r2SCAN run on NbRuGa in P6_3/mmc, No. 194 finished: mean Bader charge (Nb) = 0.99 e, mean Bader charge (Ru) = -0.92 e, mean Bader charge (Ga) = -0.07 e
r2SCAN run on MgRuTeO6 in P4_2nm, No. 102 finished: electron effective mass = 6.70 electron masses
r2SCAN run on Nb2V5MnSiB4 in Imm2, No. 44, no spin finished: volume = 11.2 Å³ per atom
r2SCAN+rVV10 run on Ba2AgGaN in P2_1/m, No. 11 (remark: metallic, and in good metals electrons carry most of the heat) finished: bulk over shear modulus = 2.56, longitudinal sound speed = 2.89 km/s, transverse sound speed = 1.46 km/s, mean sound speed = 1.64 km/s, Debye temperature = 162 K, minimum lattice thermal conductivity = 0.36 W/(m K)
r2SCAN run on LaPd2Au10 in Fmmm, No. 69 finished: field gradient Vzz (La) = -2.72 ×10²¹ V/m², field gradient's asymmetry (La) = 0.56, quadrupole coupling size (La) = 13.5 MHz, highest NQR line (La) = 2.80 MHz, field gradient Vzz (Pd) = 6.44 ×10²¹ V/m², field gradient's asymmetry (Pd) = 0.89
r2SCAN+rVV10 with HSE06 band edges run on TiAl(101) on MgF2(100) finished: electron barrier = 2.22 eV
r2SCAN+U+rVV10 run on AgCo2F12 in P-1, No. 2 finished: electron mass within layers = 2.8 m_e, electron density of states mass = 2.9 m_e, effective density of conduction states at 300 K = 1.3e+20 per cm³, distance to the next conduction band of its spin = 0.56 eV, distance to the conduction bottom of the other spin = 0.17 eV, hole mass = 8.3 m_e
r2SCAN run on NaErSe2 in R-3m finished: electronic permittivity = 5.38, ionic permittivity = 7.63, refractive index = 2.32, birefringence = 0.297, reflectance below the gap = 0.158, electronic polarisability = 14.2 Å³ per formula unit
r2SCAN run on Y4CrOS6 in Pmn2_1, No. 31, (110) facet, terminated by half a layer of Cr over 2 S, from the bulk band edges finished: surface ionization energy = 4.41 eV
r2SCAN run on stannite Cu2ZnSiTe4 in I-42m, No. 121, Zn 2p, reference: zinc, in space group 194 finished: binding energy from the valence band top = 1022.25 eV, binding energy shift = 0.45 eV, initial state part of the shift = -0.30 eV, screening part of the shift = 0.74 eV
PBEsol run on MnCo2Al in Pm-3m finished: magnetic moment = 1.00 μB per atom; vs lab value: MnCo2Al (B2, Pm-3m): saturation moment per atom 0.72 μB (film, 298 K, Brillouin light scattering)
r2SCAN+rVV10 run on CsPtS2 in Cmcm, No. 63 finished: volume = 35.6 Å³ per atom